Task: estimate the DFT (r2SCAN) result for BaAu₄In in C2/m.
Answer: plasma frequency 3.75 eV, vF,rms 6.51 ×10⁵ m/s, ρλ 24.2 ×10⁻¹⁶ Ω m², minimum unscreened plasma frequency 3.26 eV, highest plasma frequency ωp in any direction 4.18 eV and best-axis ρλ 20.4 ×10⁻¹⁶ Ω m²

Task: estimate the r2SCAN+rVV10 result for Rb₄AtBr₃ in Cmmm.
Answer: CBM effective mass 0.36 m_0

Task: estimate the r2SCAN+rVV10 result for CrGeSe₄ in C2/m.
Answer: net magnetization 0.00 μ_B/atom

Task: estimate the r2SCAN with spin–orbit coupling result for electrons in the conduction band of CaZn₂N₂ in P3̄m1.
Answer: S at carrier concentration 1e+18 cm⁻³ and T = 900 K -411 μV/K, S at carrier concentration 1e+19 cm⁻³ and T = 900 K -222 μV/K and S at carrier concentration 1e+20 cm⁻³ and T = 900 K -84 μV/K

Task: estimate the DFT-PBEsol result for the Ge₂SeTe(112̄0) surface in R3m (film 6.1 angstroms in thickness).
Answer: conduction band minimum below the vacuum level 4.33 eV

Q: What does DFT-PBEsol give for AlGe₃C₃N in Pm?
A: The static dielectric constant κ is 11.0.

Q: What does DFT (r2SCAN) give for Sc2Nb in C2/m (remark: metallic, and in good metals electrons carry most of the heat)?
A: The Pugh's ratio B/G is 2.07, the longitudinal acoustic velocity is 5.37 km s⁻¹, the shear wave velocity is 2.91 km s⁻¹, the mean sound speed is 3.25 km s⁻¹, the θD is 346 K and the lower limit of lattice thermal conductivity is 0.80 W/m·K.

Q: What does r2SCAN+U give for FeGeO3 clinopyroxene in C2/c?
A: The highest magnetic moment on any atom is 3.49 μ_B, the saturation magnetic polarisation Js is 0.00 T and the lowest energy among non-FM spin configurations, referenced to FM is -3 meV per magnetic atom.